Zr4SnC2Te (space group P-6m2) by r²SCAN -> product of resistivity and electron mean free path along the least favourable axis 69.2 ×10⁻¹⁶ Ω m²